Calculated properties

formula  space group  theory  unit cell volume [Å³]  number of formula units Z
Ti4C2GeCd  P-6m2  SevenNet-l3i5 (machine-learned potential)  114.4  1